Simulation summary

Task: estimate the r²SCAN + SOC result for electron transport in Ag₂CaTe₂ [P-3m1, No. 164].
Answer: highest power factor over relaxation time (with a coefficient of at least 100 microvolt per K, 900 K) 8.6 ×10¹⁰ W/(m K² s)

Q: What does HSE06 + SOC give for positive charge carriers (holes) in barium metaniobate (BaNb₂O₆) [Pbam, No. 55]?
A: The highest power factor over relaxation time (300 K) is 15 ×10¹⁰ W/(m K² s), the highest power factor over relaxation time (600 K) is 31 ×10¹⁰ W/(m K² s) and the highest power factor over relaxation time (900 K) is 44 ×10¹⁰ W/(m K² s).

Q: What does r²SCAN + SOC give for electron transport in tantalum triselenide (TaSe₃) [P2₁/m, No. 11] (remark: The undoped crystal's own electrons and holes change the coefficient by 10 μV/K or more up to 10²⁰ per cm³ at 300 K, up to 10²⁰ at 600 K and up to 10²¹ at 900 K, and the second set's often at heavier doping and lower temperature too. Those values, of which some even have their sign reversed, hang on the overlap, and on giving electrons and holes the same relaxation time. r2SCAN can close a real gap. HSE06 gives these bands no gap)?
A: The highest power factor over relaxation time (300 K) is 1.3 ×10¹⁰ W/(m K² s), the highest power factor over relaxation time (600 K) is 1.8 ×10¹⁰ W/(m K² s) and the highest power factor over relaxation time (900 K) is 2.4 ×10¹⁰ W/(m K² s).

Q: What does HSE06 + SOC give for electron transport in Zr₂BaLiF₁₁ [I4/m, No. 87] (remark: The electrons are so heavy that they may hop rather than move in bands, which the calculation assumes)?
A: The highest power factor over relaxation time (300 K) is 2.2 ×10¹⁰ W/(m K² s), the highest power factor over relaxation time (600 K) is 1.9 ×10¹⁰ W/(m K² s) and the highest power factor over relaxation time (900 K) is 2.7 ×10¹⁰ W/(m K² s).

Task: estimate the HSE06 + SOC result for electron transport in elpasolite-type N₂H₈NaInF₆.
Answer: highest power factor over relaxation time (300 K) 3.1 ×10¹⁰ W/(m K² s), highest power factor over relaxation time (600 K) 8.6 ×10¹⁰ W/(m K² s) and highest power factor over relaxation time (900 K) 15 ×10¹⁰ W/(m K² s)

Q: What does r²SCAN + SOC give for positive charge carriers (holes) in Ca₃AsCl₃ [Pm-3m, No. 221]?
A: The highest power factor over relaxation time (300 K) is 5.3 ×10¹⁰ W/(m K² s), the highest power factor over relaxation time (600 K) is 19 ×10¹⁰ W/(m K² s) and the highest power factor over relaxation time (900 K) is 38 ×10¹⁰ W/(m K² s).

Q: What does r²SCAN + SOC give for positive charge carriers (holes) in Tl₄O₃ [P2₁/m, No. 11] (remark: The undoped crystal's own electrons and holes change the coefficient by 10 μV/K or more up to 10¹⁸ per cm³ at 900 K, and the second set's often at heavier doping and lower temperature too. Those values hang on the gap, and on giving electrons and holes the same relaxation time. r2SCAN usually makes a gap too narrow. HSE06 gives these bands a gap of 1.19 eV)?
A: The highest power factor over relaxation time (with a coefficient of at least 100 microvolt per K, 300 K) is 6.6 ×10¹⁰ W/(m K² s).

Q: What does r²SCAN + SOC give for electron transport in ZrLa₂S₅ [Pnma, No. 62]?
A: The highest power factor over relaxation time (300 K) is 3.8 ×10¹⁰ W/(m K² s), the highest power factor over relaxation time (600 K) is 10 ×10¹⁰ W/(m K² s) and the highest power factor over relaxation time (900 K) is 16 ×10¹⁰ W/(m K² s).

Task: estimate the r²SCAN + SOC result for positive charge carriers (holes) in HgAg₂GeS₄ [Pc, No. 7] (remark: The undoped crystal's own electrons and holes change the coefficient by 10 μV/K or more up to 10¹⁹ per cm³ at 900 K, and the second set's often at heavier doping and lower temperature too. Those values hang on the gap, and on giving electrons and holes the same relaxation time. r2SCAN usually makes a gap too narrow. HSE06 gives these bands a gap of 1.54 eV).
Answer: highest power factor over relaxation time (300 K) 8.4 ×10¹⁰ W/(m K² s), highest power factor over relaxation time (600 K) 21 ×10¹⁰ W/(m K² s) and highest power factor over relaxation time (900 K) 31 ×10¹⁰ W/(m K² s)

Q: What does HSE06 + SOC give for electron transport in Al₂Ru [Fddd, No. 70]?
A: The highest power factor over relaxation time (with a coefficient of at least 100 microvolt per K, 300 K) is 14 ×10¹⁰ W/(m K² s).

Q: What does HSE06 + SOC give for electrons in Tl2SiS3 [P-1]?
A: The highest power factor over relaxation time (300 K) is 16 ×10¹⁰ W/(m K² s), the highest power factor over relaxation time (600 K) is 31 ×10¹⁰ W/(m K² s) and the highest power factor over relaxation time (900 K) is 41 ×10¹⁰ W/(m K² s).

Task: estimate the HSE06 + SOC result for positive charge carriers (holes) in GaBe₂CuTe₄ [I-42m, No. 121].
Answer: highest power factor over relaxation time (300 K) 5.2 ×10¹⁰ W/(m K² s), highest power factor over relaxation time (600 K) 17 ×10¹⁰ W/(m K² s) and highest power factor over relaxation time (900 K) 35 ×10¹⁰ W/(m K² s)

Q: What does HSE06 + SOC give for electrons in Hg2CdO2(SO4) [P-1]?
A: The highest power factor over relaxation time (300 K) is 3.1 ×10¹⁰ W/(m K² s), the highest power factor over relaxation time (600 K) is 8.5 ×10¹⁰ W/(m K² s) and the highest power factor over relaxation time (900 K) is 15 ×10¹⁰ W/(m K² s).

Task: estimate the r²SCAN + SOC result for positive charge carriers (holes) in MgCu₂SiSe₄ [I-42m, No. 121].
Answer: highest power factor over relaxation time (with a coefficient of at least 100 microvolt per K, 300 K) 13 ×10¹⁰ W/(m K² s)

Task: estimate the r²SCAN + SOC result for positive charge carriers (holes) in MgBaSe₂ [Cmcm, No. 63].
Answer: highest power factor over relaxation time (300 K) 7.9 ×10¹⁰ W/(m K² s), highest power factor over relaxation time (600 K) 22 ×10¹⁰ W/(m K² s) and highest power factor over relaxation time (900 K) 37 ×10¹⁰ W/(m K² s)

Task: estimate the HSE06 + SOC result for positive charge carriers (holes) in SnCaBa₂Se₄ [P2/m, No. 10].
Answer: highest power factor over relaxation time (300 K) 20 ×10¹⁰ W/(m K² s), highest power factor over relaxation time (600 K) 39 ×10¹⁰ W/(m K² s) and highest power factor over relaxation time (900 K) 45 ×10¹⁰ W/(m K² s)